Simulation summary

compound & space group & method & result \\
\hline
La2Sb2O7 & P1 & r²SCAN & elastic constant (C11) 227 GPa; elastic constant (C12) 65.4 GPa; elastic constant (C13) 53.5 GPa; elastic constant (C22) 157 GPa; elastic constant (C23) 62.0 GPa; elastic constant (C33) 159 GPa \\
Y-Fe-Ga compound Y4FeGa12 & Im-3m & r²SCAN & elastic constant (C11) 158 GPa; elastic constant (C12) 44.8 GPa; elastic constant (C44) 52.8 GPa \\
Ti-Mo-Bi compound Ti5MoBi2 & I4/mmm & r²SCAN & elastic constant (C11) 211 GPa; elastic constant (C12) 80.5 GPa; elastic constant (C13) 77.1 GPa; elastic constant (C33) 236 GPa; elastic constant (C44) 58.8 GPa; elastic constant (C66) 49.2 GPa \\
CuNiF5 (copper nickel fluoride) & P-1 & r²SCAN+U & elastic constant (C44) 49.9 GPa; elastic constant (C55) 33.2 GPa; elastic constant (C66) 26.4 GPa; elastic constant (C14) 12.9 GPa; elastic constant (C15) -16.9 GPa; elastic constant (C16) -8.7 GPa \\
C16H18N2O9 & P1 & r²SCAN+rVV10 & elastic constant (C24) -3.8 GPa; elastic constant (C25) 2.7 GPa; elastic constant (C26) -9.1 GPa; elastic constant (C34) -2.0 GPa; elastic constant (C35) -0.4 GPa; elastic constant (C36) -1.7 GPa \\
FeTi4(PO4)6 & P-1 & r²SCAN+U & elastic constant (C11) 152 GPa; elastic constant (C12) 90.5 GPa; elastic constant (C13) 86.5 GPa; elastic constant (C22) 197 GPa; elastic constant (C23) 94.1 GPa; elastic constant (C33) 219 GPa \\
Ba2SnS4 (barium tin sulfide) & P21/c & r²SCAN+rVV10 & elastic constant (C11) 52.4 GPa; elastic constant (C12) 36.1 GPa; elastic constant (C13) 25.5 GPa; elastic constant (C22) 49.5 GPa; elastic constant (C23) 26.1 GPa; elastic constant (C33) 72.0 GPa \\
Sr2CaYS4 (strontium calcium yttrium sulfide) & P2/m & r²SCAN & elastic constant (C11) 119 GPa; elastic constant (C12) 32.3 GPa; elastic constant (C13) 42.8 GPa; elastic constant (C22) 119 GPa; elastic constant (C23) 44.2 GPa; elastic constant (C33) 112 GPa \\
MnV3O8 (manganese vanadium oxide) & Cm & r²SCAN+U & elastic constant (C11) 243 GPa; elastic constant (C12) 101 GPa; elastic constant (C13) 99.1 GPa; elastic constant (C22) 326 GPa; elastic constant (C23) 73.2 GPa; elastic constant (C33) 211 GPa \\
Pd2PtAu8 & C2/m & r²SCAN & elastic constant (C11) 222 GPa; elastic constant (C12) 154 GPa; elastic constant (C13) 132 GPa; elastic constant (C22) 197 GPa; elastic constant (C23) 153 GPa; elastic constant (C33) 225 GPa \\
In2Te & Cmcm & r²SCAN+rVV10 & elastic constant (C44) 5.4 GPa; elastic constant (C55) 10.5 GPa; elastic constant (C66) 40.8 GPa \\
Ca-Cu-In compound Ca2CuIn3 & Cm & r²SCAN & elastic constant (C46) 7.0 GPa \\
Au2InSb (gold indium antimonide) & Pm & r²SCAN & elastic constant (C44) 17.4 GPa; elastic constant (C55) 16.7 GPa; elastic constant (C66) 43.8 GPa; elastic constant (C15) -7.5 GPa; elastic constant (C25) -3.3 GPa; elastic constant (C35) -12.7 GPa \\
Hf4SnC2Sb & P-6m2 & r²SCAN & elastic constant (C11) 216 GPa; elastic constant (C12) 113 GPa; elastic constant (C13) 106 GPa; elastic constant (C33) 263 GPa; elastic constant (C44) 106 GPa \\
Sc-Mg-In compound Sc2Mg5In & Amm2 & r²SCAN & elastic constant (C11) 107 GPa; elastic constant (C12) 20.7 GPa; elastic constant (C13) 24.2 GPa; elastic constant (C22) 106 GPa; elastic constant (C23) 29.5 GPa; elastic constant (C33) 93.7 GPa \\
C4H5DyN2O7S & P21/c & r²SCAN+rVV10 & elastic constant (C46) -0.9 GPa \\